r2SCAN+rVV10 run on Ta2WSeS5 [No. 8] finished: electrons per atom (filled shells, Ta 5d) = 3.9, electrons per atom (filled shells, W 5d) = 4.8, band centre from the Fermi level (filled shells, W 5d) = -3.15 eV, electrons per atom (filled shells, Se 4p) = 4.3, band centre from the Fermi level (filled shells, Se 4p) = -2.84 eV, electrons per atom (filled shells, S 3p) = 4.4
DFT (r2SCAN) run on CuNiSbS4 [No. 74] finished: mean spins with what they induce (Ni) = 1.87 μB
DFT (r2SCAN) run on TaNb11 [No. 71], (001) facet, top layer 4 Nb, then TaNb3 finished: work function = 3.55 eV
hybrid DFT (HSE06) run on CuIn3N2S2 [No. 115] finished: lowest optical phonon at the zone centre (negative if imaginary) = 62.32 cm⁻¹